First-principles data

When CuAl2O4 (Fd-3m) is measured, the density is 4532 kg/m³ (293 K). triclinic copper aluminate in P-1 was studied in DFT (r2SCAN), where its density equals 4.46 g/cc, its energy relative to the most stable decomposition products equals 126 meV per atom and its cohesive energy (E_coh) equals 5.66 eV/atom.

orthorhombic VPd2 in Immm was studied in DFT (r2SCAN), where its density equals 10.12 g/cc, its energy relative to the most stable decomposition products equals -48 meV per atom, its cohesive energy (E_coh) equals 4.60 eV/atom and its D(E_F) equals 0.63 per eV per atom.